[r²SCAN+rVV10] rhombohedral magnesium silicofluoride [R3̄] (remark: without LO-TO splitting): highest Γ-point phonon frequency = 733 cm^-1